Simulation summary

Na$_{2}$ZrCl$_{6}$ (#58) by GGA-PBE -> calculated least direct gap 3.52 eV
PH$_{4}$Cl (#129) by HSE -> calculated least direct gap 5.81 eV